| compound | symmetry | theory | result |
|---|---|---|---|
| Nb2Ir2GaBi | I-42d | r2SCAN | electron effective mass for density of states calculations 0.44 m₀; effective conduction band density of states (300 K) 7.4e+18 per cm³; energy separation to the next conduction band 0.00 eV; hole effective mass mh* 0.72 m₀; density-of-states mass md* for holes 1.4 m₀; valence band effective density of states Nv at 300 K 4.1e+19 per cm³ |
| FrZnGaF6 | Imma | r2SCAN | electron effective mass for density of states calculations 0.44 m₀; effective conduction band density of states (300 K) 7.4e+18 per cm³; energy separation to the next conduction band 3.63 eV; hole effective mass mh* 2.2 m₀; density-of-states mass md* for holes 2.7 m₀; valence band effective density of states Nv at 300 K 1.1e+20 per cm³ |
| NpCsSiS₄ | P1̄, no. 2 | r²SCAN+rVV10 | electron effective mass for density of states calculations 22 m₀; effective conduction band density of states (300 K) 2.6e+21 per cm³; separation between the lowest conduction band and the next one of the same spin 0.04 eV; density-of-states mass md* for holes 24 m₀; valence band effective density of states Nv at 300 K 2.9e+21 per cm³; spacing between the uppermost valence band and the next one of like spin 0.00 eV |
| CsCuB₂F₈ | R3̄, no. 148 | r2SCAN | electron effective mass for density of states calculations 0.70 m₀; effective conduction band density of states (300 K) 1.5e+19 per cm³; energy separation to the next conduction band 2.34 eV; energy separation between the two highest valence bands 0.00 eV |
| Sr₂Si₂Se₅ | P2₁/c, no. 14 | r²SCAN+rVV10 | electron effective mass for density of states calculations 2.1 m₀; effective conduction band density of states (300 K) 7.7e+19 per cm³; energy separation to the next conduction band 0.00 eV; hole effective mass mh* 1.4 m₀; density-of-states mass md* for holes 2.0 m₀; valence band effective density of states Nv at 300 K 7.2e+19 per cm³ |
| Zr₂ZnCaN₄ | Cmcm, no. 63 | r2SCAN | electron effective mass for density of states calculations 0.82 m₀; effective conduction band density of states (300 K) 1.9e+19 per cm³; energy separation to the next conduction band 0.07 eV; hole effective mass mh* 1.2 m₀; density-of-states mass md* for holes 2.2 m₀; valence band effective density of states Nv at 300 K 8.4e+19 per cm³ |
| Rb2O2H2SeCl4 | Cmc21 | r2SCAN | electron effective mass for density of states calculations 2.9 m₀; effective conduction band density of states (300 K) 1.3e+20 per cm³; energy separation to the next conduction band 0.00 eV; hole effective mass mh* 2.2 m₀; density-of-states mass md* for holes 2.5 m₀; valence band effective density of states Nv at 300 K 9.9e+19 per cm³ |
| ZnK₂SiTe₄ | I4̄2m, no. 121 | r²SCAN+rVV10 | electron effective mass for density of states calculations 0.34 m₀; effective conduction band density of states (300 K) 4.9e+18 per cm³; energy separation to the next conduction band 2.25 eV; hole effective mass mh* 0.67 m₀; density-of-states mass md* for holes 2.2 m₀; valence band effective density of states Nv at 300 K 8.1e+19 per cm³ |
| CsBaRhH6 | F-43m | r2SCAN | electron effective mass for density of states calculations 2.9 m₀; effective conduction band density of states (300 K) 1.3e+20 per cm³; energy separation to the next conduction band 1.34 eV; hole effective mass mh* 31 m₀; density-of-states mass md* for holes 43 m₀; valence band effective density of states Nv at 300 K 7.1e+21 per cm³ |
| PuLi₂Rb₃F₉ | P3̄m1, no. 164 | r2SCAN | electron effective mass for density of states calculations 18 m₀; effective conduction band density of states (300 K) 1.9e+21 per cm³; separation between the lowest conduction band and the next one of the same spin 0.58 eV; E_CBM(opposite spin) − E_CBM 0.97 eV; density-of-states mass md* for holes 24 m₀; valence band effective density of states Nv at 300 K 3e+21 per cm³ |
| ZnCaK₂P₂ | Ibam, no. 72 | r²SCAN+rVV10 | electron effective mass for density of states calculations 0.41 m₀; effective conduction band density of states (300 K) 6.7e+18 per cm³; energy separation to the next conduction band 0.20 eV; hole effective mass mh* 1.2 m₀; density-of-states mass md* for holes 2.3 m₀; valence band effective density of states Nv at 300 K 9e+19 per cm³ |
| ordered In₀.₅Al₀.₅N | Pmc2₁, no. 26 | r2SCAN | electron effective mass for density of states calculations 0.20 m₀; effective conduction band density of states (300 K) 2.3e+18 per cm³; energy separation to the next conduction band 2.48 eV; hole effective mass mh* 1.1 m₀; density-of-states mass md* for holes 2.0 m₀; valence band effective density of states Nv at 300 K 7e+19 per cm³ |